Task: estimate the r²SCAN result for orthorhombic PrRuSn in Pnma.
Answer: formation enthalpy -0.55 eV per atom

Q: What does r2SCAN shifted to the HSE06 gap give for CuSeO4 in P21/m?
A: The long-wavelength refractive index is 1.90, the high-frequency relative permittivity is 3.62, the optical constant n at 589 nm is 1.95, the double refraction at long wavelengths is 0.088, the optical birefringence at 589 nm is 0.104 and the νd is 22.

Task: estimate the HSE result for rhombohedral InAl6P7 in R3m (uniaxial strain ε = -1% along [11-20]).
Answer: lattice parameter along the a axis 3.909 Å, lattice parameter c 67.24 Å, density 2.781 g/cm³, mean distance to the closest neighbouring atom 2.374 Å, smallest first-neighbour distance of aluminum 2.351 Å and longest Al bond length in the first coordination shell 2.385 Å

Task: estimate the r2SCAN+rVV10 result for tetragonal Ca2CuO2Br2 in I4/mmm.
Answer: average self-force constant of Ca 94 N/m, average self-force constant of Cu 248 N/m, average self-force constant of O 161 N/m and average self-force constant of Br 53 N/m